Simulation summary

Calculations on rhombohedral Sc8C3OS4 in R-3m, no. 166 with r²SCAN yield a plasma energy ħω_p of 3.80 eV, an rms Fermi velocity ⟨v_F²⟩^(1/2) of 5.95 ×10⁵ m/s, a ρλ of 20.7 ×10⁻¹⁶ Ω m², a lowest plasma frequency ω_p of 3.54 eV, a largest intraband plasma frequency of 3.92 eV and a resistivity–mean free path product along the best axis of 19.9 ×10⁻¹⁶ Ω m².

With r²SCAN, we obtain for Zr5Ti in Amm2 a plasma energy ħω_p of 3.45 eV, an rms Fermi velocity ⟨v_F²⟩^(1/2) of 3.68 ×10⁵ m/s, a ρλ of 16.5 ×10⁻¹⁶ Ω m², a lowest plasma frequency ω_p of 2.84 eV, a largest intraband plasma frequency of 3.73 eV and a resistivity–mean free path product along the best axis of 12.8 ×10⁻¹⁶ Ω m².

Calculations on tetragonal Nb2RhPd in P4/mmm, no. 123 with r²SCAN yield a plasma energy ħω_p of 6.40 eV, an rms Fermi velocity ⟨v_F²⟩^(1/2) of 5.35 ×10⁵ m/s, a ρλ of 6.80 ×10⁻¹⁶ Ω m², a lowest plasma frequency ω_p of 6.07 eV, a largest intraband plasma frequency of 6.56 eV and a resistivity–mean free path product along the best axis of 6.49 ×10⁻¹⁶ Ω m².

With r²SCAN, we obtain for HfZr14Ti in Amm2 a plasma energy ħω_p of 2.04 eV, an rms Fermi velocity ⟨v_F²⟩^(1/2) of 1.81 ×10⁵ m/s, a ρλ of 23.7 ×10⁻¹⁶ Ω m², a lowest plasma frequency ω_p of 1.87 eV, a largest intraband plasma frequency of 2.18 eV and a resistivity–mean free path product along the best axis of 19.3 ×10⁻¹⁶ Ω m².